According to r²SCAN, D019 Co3Mo has an average QTAIM atomic volume of Mo of 13.0 Å3 and an average QTAIM atomic volume of Co of 11.0 Å3.

At the r2SCAN+rVV10 level, orthorhombic Au3Ba3As2 (Cmcm) shows an average QTAIM atomic volume of Ba of 27.3 Å3, an average QTAIM atomic volume of Au of 31.3 Å3 and an average QTAIM atomic volume of As of 29.6 Å3.